{"formula": "CoPd2", "sg": "Cmcm", "xc": "r²SCAN", "remark": "another spin order may be lower", "magnetic moment per formula unit [μB]": 2.81}
{"formula": "FeNi2Ir", "sg": "P4/mmm", "xc": "GGA-PBE", "total magnetic moment per formula unit [Bohr magnetons]": 4.7}
{"formula": "NiC8O2N6H12S2", "sg": "P2_1/c", "xc": "r2SCAN+rVV10", "total magnetic moment [μB per formula unit]": 0.00}
{"formula": "PtSn2V2S10", "sg": "P-3m1", "xc": "GAM", "remark": "another spin order may be lower", "total spin moment [μB/formula unit]": 2.03}
{"formula": "Sr2SnGe3(PO4)6", "sg": "Cc", "xc": "r2SCANh", "magnetic moment [μB/formula unit]": 0.00}
{"formula": "Li2VOF3", "sg": "P4_1", "xc": "r²SCAN", "remark": "another spin order may be lower", "net magnetic moment [μB per formula unit]": 2.00}
{"formula": "PtBrCl", "sg": "P2_1", "xc": "HSE06+D3", "total magnetic moment per formula unit [μB]": 0.00}
{"formula": "L10 NiPt", "xc": "r²SCAN", "net moment per formula unit [μB]": 1.22}
{"formula": "Mn2MoO6", "sg": "P-1", "xc": "r2SCAN+U", "remark": "the magnetic order is undecided", "net moment per formula unit [μB]": 2.50}
{"formula": "MnTe", "sg": "P4_2/mnm", "xc": "PBEsol+SOC", "remark": "not the ground state", "total spin moment [μB per formula unit]": 4.90}
{"formula": "Cu4Te2SCl", "sg": "I-42m", "xc": "r²SCAN", "total magnetic moment [μB per formula unit]": 0.00}
{"formula": "Y5AlSn2", "sg": "I4/mcm", "xc": "r²SCAN", "total spin moment [μB per formula unit]": 0.19}
{"formula": "CeB6", "sg": "Pm-3m", "xc": "BLYP", "remark": "in its own antiferromagnetic order", "magnetic moment [μB per formula unit]": 0.00}
{"formula": "Na3Sn2Bi", "sg": "P4/mmm", "xc": "r2SCAN+rVV10", "total magnetic moment [μB/formula unit]": 0.00}
{"formula": "Pb4FeSb6S14", "sg": "P21/c", "xc": "PBE+D3", "remark": "D3 may have made this false; in its own antiferromagnetic order", "net moment [μB/formula unit]": 0.00}
{"formula": "Co2Au5Si", "sg": "Pbam", "xc": "r²SCAN", "remark": "another spin order may be lower", "total spin moment per formula unit [μB]": 2.94}
{"formula": "GaAl7P8", "sg": "F-43m", "xc": "r2SCAN+rVV10", "net moment [μB/formula unit]": 0.00}
{"formula": "ZrCuAl", "sg": "Imma", "xc": "HSE", "magnetic moment [μB per formula unit]": 1.17}
{"formula": "Y4TiSb5", "sg": "Pmmn", "xc": "r2SCAN+rVV10", "magnetic moment [μB/formula unit]": 0.00}
{"formula": "BaPbCrNbO6", "sg": "F-43m", "xc": "PBE+U", "remark": "another spin order may be lower", "net moment per formula unit [μB]": 3.0}
{"formula": "InGaV2O6", "sg": "P-3m1", "xc": "r2SCAN+U", "remark": "the magnetic order is undecided", "net magnetic moment [μB per formula unit]": 0.00}
{"formula": "Mn4Fe2SiGe5", "sg": "Immm", "xc": "r²SCAN", "remark": "another spin order may be lower", "net magnetic moment [μB/formula unit]": 12.18}
{"formula": "VSe2", "sg": "P-3m1", "xc": "HSE03", "remark": "not the ground state", "total spin moment per formula unit [μB]": 1.16}
{"formula": "KAgYCl6", "sg": "C2", "xc": "r2SCAN+rVV10", "magnetic moment [μB per formula unit]": 0.00}